First-principles data

crystal	symmetry	case	functional	remark	electron-phonon coupling constant λ	electrons' mean free path at 300 K [nm]
orthorhombic V5Al	Cmmm	-	r²SCAN	-	0.789	2.048
Si4C3Ge	P-43m	-	r²SCAN	doubtful	0.156	21.32
orthorhombic HfNb2Mo3	Amm2	fixed TiNb2Mo3 cell	GGA-PBEsol	-	0.520	6.992
WMo	Cmmm	-	r²SCAN	-	0.334	15.67